Simulation summary

At the r2SCAN level, the 151Eu Mössbauer spectrum of Eu3Ir2H12 [P-3m1] shows an average isomer shift relative to EuF3 of -12.2 mm/s.